Simulation summary

| compound | symmetry | method | bulk modulus [GPa] |
|---|---|---|---|
| tetragonal La2Ni3AuSi4 | No. 115 | r2SCAN | 130 |
| monoclinic CaAgBiTe3 | No. 11 | r2SCAN+rVV10 | 39 |
| MgHgSn2As4 | I-4 | r2SCAN+rVV10 | 56 |
| trigonal BaBiSbO6 | No. 149 | PBEsol | 84 |
| monoclinic La8CoAl2 | No. 12 | r2SCAN | 40 |
| wakefieldite-(Nd) (neodymium orthovanadate) | - | r2SCAN | 127 |
| monoclinic K2Mg(SeO4)2·6H2O | No. 14 | r2SCAN | 26 |
| Ba3Lu2O6 | I4/mmm | r2SCAN+rVV10 | 100 |
| rhombohedral Cd3HgZn3Te7 | No. 160 | Stillinger-Weber (force field) | 48 |
| double perovskite NiMnSc2O6 | - | r2SCAN+U | 201 |
| rhombohedral SrScS2 | No. 166 | r2SCAN | 76 |
| KLaSn2O6 | C2/m | PBEsol | 88 |